DFT results

C14 Fe2Hf was studied in GGA-PBEsol, where its conventional cell volume equals 161.5 Å³ and its number of atoms in the cell equals 12.